First-principles data

Within r2SCAN shifted to the HSE06 gap, TlPaVO5 (space group C2/c) is found to have a RI (long-wavelength limit) of 2.13, an electronic contribution to the dielectric constant of 4.54, an index of refraction at 589 nm of 2.32, a zero-frequency electronic birefringence Δn(0) of 0.123, a birefringence (λ = 589 nm) of 0.198 and a direct absorption onset at α = 1 μm⁻¹ of 2.32 eV. Within r2SCAN shifted to the HSE06 gap, Cd3ZnO4 (cadmium zinc oxide) (space group No. 215) is found to have a RI (long-wavelength limit) of 2.31, an electronic contribution to the dielectric constant of 5.34, an index of refraction at 589 nm of 2.16, a direct absorption onset at α = 1 μm⁻¹ of 1.21 eV, a computed excess of the optical onset over the energy gap of 0.00 eV and a direct absorption onset at α = 10 μm⁻¹ of 1.62 eV. Within r2SCAN shifted to the HSE06 gap, Pb2(SeO4)F2 (space group No. 15) is found to have a RI (long-wavelength limit) of 1.93, an electronic contribution to the dielectric constant of 3.74, an index of refraction at 589 nm of 1.97, a zero-frequency electronic birefringence Δn(0) of 0.037, a birefringence (λ = 589 nm) of 0.040 and an Abbe number Vd of 33. Cm2WN4 (space group No. 70) was studied in r2SCAN shifted to the HSE06 gap, where its RI (long-wavelength limit) equals 2.69, its electronic contribution to the dielectric constant equals 7.22, its index of refraction at 589 nm equals 2.90, its zero-frequency electronic birefringence Δn(0) equals 0.091, its birefringence (λ = 589 nm) equals 0.071 and its direct absorption onset at α = 1 μm⁻¹ equals 2.35 eV. C18H16 (space group No. 15) was studied in r2SCAN+rVV10 shifted to the HSE06 gap, where its RI (long-wavelength limit) equals 1.94, its electronic contribution to the dielectric constant equals 3.77, its index of refraction at 589 nm equals 2.08, its zero-frequency electronic birefringence Δn(0) equals 0.236, its birefringence (λ = 589 nm) equals 0.334 and its Abbe number Vd equals 6.8. Within r2SCAN+rVV10 shifted to the HSE06 gap, C14H32Gd2O28 (space group No. 2) is found to have a RI (long-wavelength limit) of 1.60, an electronic contribution to the dielectric constant of 2.55, an index of refraction at 589 nm of 1.61, a zero-frequency electronic birefringence Δn(0) of 0.047, a birefringence (λ = 589 nm) of 0.050 and an Abbe number Vd of 63. Within r2SCAN shifted to the HSE06 gap, PrErS3 (praseodymium erbium sulfide) (space group No. 11) is found to have a RI (long-wavelength limit) of 2.57, an electronic contribution to the dielectric constant of 6.63, an index of refraction at 589 nm of 2.78, a zero-frequency electronic birefringence Δn(0) of 0.020, a birefringence (λ = 589 nm) of 0.034 and a direct absorption onset at α = 1 μm⁻¹ of 2.27 eV. Cs3PrAc2Te6 (cesium praseodymium actinium telluride) (space group No. 12) was studied in r2SCAN+rVV10 shifted to the HSE06 gap, where its RI (long-wavelength limit) equals 2.36, its electronic contribution to the dielectric constant equals 5.56, its index of refraction at 589 nm equals 2.60, its zero-frequency electronic birefringence Δn(0) equals 0.099, its birefringence (λ = 589 nm) equals 0.170 and its direct absorption onset at α = 1 μm⁻¹ equals 2.74 eV. Within r2SCAN+rVV10 shifted to the HSE06 gap, SmCuPCl (space group R-3m) is found to have a RI (long-wavelength limit) of 2.99, an electronic contribution to the dielectric constant of 8.91, an index of refraction at 589 nm of 3.53, a zero-frequency electronic birefringence Δn(0) of 0.116, a birefringence (λ = 589 nm) of 0.060 and a direct absorption onset at α = 1 μm⁻¹ of 1.84 eV.